Computed values

Crystal, Space group, Functional, Unit cell volume [Å³], Number of atoms in the cell
tetragonal CaPt2GeSi, "P4/nmm, #129", DFT (r2SCAN), 180.7, 10